Q: What does r2SCAN give for CdGa4As4Se (space group R3m) (+3% uniaxial strain along [11-20], other dimensions held)?
A: The energy relative to the unstrained cell is 7.489 meV/atom and the uniaxial stress, positive in tension is 3.436 GPa.

Task: estimate the r2SCAN result for Hf₂C (space group P3̄m1, trigonal).
Answer: volume 16.5 Å³ per atom